Task: estimate the r²SCAN+rVV10 result for tetragonal Ag₂MgSiTe₄ [I4̄2m, no. 121].
Answer: modulus of rigidity (G) 13.5 GPa, Young's modulus 37.0 GPa, Poisson coefficient 0.37, density 5.25 g/cc, bulk modulus of elasticity 46.3 GPa and A^U 0.70

Q: What does r2SCAN meta-GGA give for orthorhombic AgPdInO₄ [Imma, no. 74]?
A: The modulus of rigidity (G) is 34.3 GPa, the Young's modulus is 95.0 GPa, the Poisson coefficient is 0.38, the density is 7.07 g/cc, the bulk modulus of elasticity is 134 GPa and the A^U is 0.63.